Simulation summary

zincblende CdS by PET-OMat-S+D3(BJ) (machine-learned potential) → conventional cell volume (Z = 4) 201.5 Å³
TiRhGe (space group P63/mmc) by DFT-HSE06 → unit cell volume (Z = 2) 86.47 Å³